Calculated properties

Crystal, Symmetry, Functional, Vibrational entropy (50 K) [J/(mol K)], Vibrational entropy (100 K) [J/(mol K)], Vibrational entropy (200 K) [J/(mol K)], Vibrational entropy (298 K) [J/(mol K)], Vibrational entropy (600 K) [J/(mol K)], Vibrational entropy (1000 K) [J/(mol K)], experiment
half-Heusler MgCuSb, F-43m, r2SCAN, 9.6, 34.2, 75.3, 102.9, 153.6, 191.4, -
Gd₂Ge₂O₇, Fd3̄m, r2SCAN, 13, 47, 129, 202, 365, 498, -
YMn₂Ge₂, I4/mmm, r2SCAN, 14.5, 54.0, 120.5, 166.0, 250.5, 313.5, -
KSbCl₆, C2/c, r2SCAN+rVV10, 52.8, 122.4, 228.0, 300.0, 434.4, 535.2, -
Cs₂CO₃, P2₁/c, r2SCAN, 43.8, 93.6, 157.2, 198.6, 282.6, 352.2, standard entropy = 204 J/(mol K) (298 K)
Tl₂Mn(H₂P₂O₇)₂·2H₂O, P1̄, r2SCAN+U, 93, 208, 397, 549, 908, 1231, -
ZnPt3O6, Cmmm, r2SCAN, 13, 48, 121, 186, 331, 452, -
hexagonal Rb₂MnF₆, -, r2SCAN+U, 38.7, 99.0, 194.4, 265.5, 407.7, 518.4, -